Simulation summary

Within PET-MAD-S 1.6 (machine-learned potential), InSc3N4 (No. 123) is found to have a volume of the unit cell (8 atoms) of 93.04 Å³.

Within r2SCAN+U, FeMg6O8 (No. 225) is found to have a volume of the unit cell of 582.0 Å³ and a number of formula units Z of 4.

Within DFT (r2SCAN), TaSn2InO6 (No. 225) is found to have a volume of the unit cell (40 atoms) of 548.8 Å³ and a volume per atom of 13.72 Å³.

Within SevenNet-l3i5 (machine-learned potential), Pd4Pt2GeSi2 (No. 38) is found to have a volume of the unit cell (Z = 2) of 270.6 Å³ and a volume per atom of 15.03 Å³.

Within DFT (r2SCAN), RhBa3Se5 (No. 127) is found to have a volume of the unit cell of 539.3 Å³ and a number of formula units Z of 2.

Within hybrid DFT (HSE06), Zr2TaGe2 (P4/mbm) is found to have a volume of the unit cell (10 atoms) of 182.3 Å³.

Nb2ThSi2C (No. 123) was studied in DFT-PBE, where its volume of the unit cell (6 atoms) equals 103.7 Å³.

TiPt5Ge3 (No. 38) was studied in DFT-PBEsol, where its volume of the unit cell (18 atoms) equals 280.7 Å³.

B3AlNAs3 (No. 38) was studied in DFT-PBEsol, where its volume of the unit cell (16 atoms) equals 210.5 Å³ and its volume per atom equals 13.16 Å³.

LiAgZn2 (Fm-3m) was studied in DFT-PBEsol, where its volume of the unit cell (16 atoms) equals 231.3 Å³.

Within DFT (r2SCAN), HfMg4N4 (No. 2) is found to have a volume of the unit cell (18 atoms) of 228.1 Å³.

Ag4Mo (No. 87) was studied in EAM (force field), where its volume of the unit cell (10 atoms) equals 172.0 Å³ and its volume per atom equals 17.20 Å³.